Computed values

Formula; Symmetry; Case; Method; Remark; Result
Y3HfRu4; R-3m, #166; -; DFT-r2SCAN; -; average interband dielectric loss factor ε″ over the 800–2500 nm band 14
chalcopyrite MgGeSb2; -; CB electrons; r²SCAN+SOC; The undoped crystal's own electrons and holes change the coefficient by 10 μV/K or more up to 10¹⁸ per cm³ at 600 K and up to 10¹⁹ at 900 K, and the second set's often at heavier doping and lower temperature too. Those values hang on the gap, and on giving electrons and holes the same relaxation time. r2SCAN usually makes a gap too narrow. HSE06 gives these bands a gap of 0.87 eV; maximum PF/τ at 300 K with a Seebeck coefficient of at least 100 μV/K in magnitude 21 ×10¹⁰ W/(m K² s)
Ca2In8Ga; P4/mmm, #123; -; DFT-r2SCAN; -; "imaginary part of the interband dielectric function at 0.5 eV 180; imaginary part of the interband dielectric function at 0.75 eV 91; imaginary part of the interband dielectric function at 1 eV 58; imaginary part of the interband dielectric function at 1.25 eV 38; imaginary part of the interband dielectric function at 1.5 eV 32; imaginary part of the interband dielectric function at 2 eV 18"
Y2SnS; R-3m, #166; -; DFT-PBEsol; without LO-TO splitting; maximum zone-center phonon frequency (no LO-TO splitting) 320 cm⁻¹